DFT results

crystal, space group, functional, result
monoclinic CoPd4Pt4, Cm, EAM (force field), cell volume V 258.0 Å³; number of formula units Z 2; volume per atom 14.33 Å³
triclinic Bi4Ta2O11, P-1, r²SCAN, unit cell volume (Z = 2) 495.0 Å³; volume per atom 14.56 Å³
KCuZrS3, Cmcm, r2SCAN+rVV10, unit cell volume (Z = 4) 506.9 Å³
tetragonal FeCoNiPt, P4/mmm, MACE-MPA-0 (machine-learned potential), volume of the conventional unit cell (Z = 2) 101.3 Å³; volume per atom 12.66 Å³